{"formula": "Ga3PSe3", "sg": "Pmn21", "xc": "r2SCAN", "elastic constant (C11) [GPa]": 115, "elastic constant (C12) [GPa]": 8.8, "elastic constant (C13) [GPa]": 29.1, "elastic constant (C22) [GPa]": 91.0, "elastic constant (C23) [GPa]": 28.2, "elastic constant (C33) [GPa]": 71.0}
{"formula": "CuAlHfS₄", "sg": "No. 74", "case": "temp. 600 K", "xc": "r2SCAN", "lattice thermal conductivity [W/(m K)]": 1.9, "isotopically pure lattice thermal conductivity [W/(m K)]": 1.9, "lattice thermal conductivity in 100 nm grains [W/(m K)]": 1.3, "lattice thermal diffusivity [mm²/s]": 0.88, "isochoric heat capacity [MJ/(m³ K)]": 2.14, "heat capacity weighted anharmonic linewidth percent of frequency": 7.8}